Calculated properties

SG4 run on TiVMoCu (space group F-43m) finished: unit-cell volume (16 atoms) = 222.9 Å³, volume per atom = 13.93 Å³
rev-vdW-DF2 run on MnP2GeSe6 (space group C2) finished: unit-cell volume = 487.6 Å³, number of atoms in the cell = 20, volume per atom = 24.38 Å³